Computed values

formula & space group & method & conventional cell volume (18 atoms) [Å³] \\
\hline
K3BaH5 & P-3m1 & r²SCAN & 393.3 \\